When Mg3ZnSi2 (space group Pn-3m) is calculated with BEEF-vdW, the density of states within about 0.4 eV of the Fermi level is 0.165 states/eV per atom, the shear modulus (Hill average) is 37.82 GPa, the Young's modulus (Hill average) is 92.73 GPa, the highest zone-centre vibration of the computed cell is 335.2 cm⁻¹, the energy of mixing from Mg2Si and Zn2Si in the Fm-3m structure is 7.514 meV/atom and the Poisson's ratio (Hill average) is 0.226.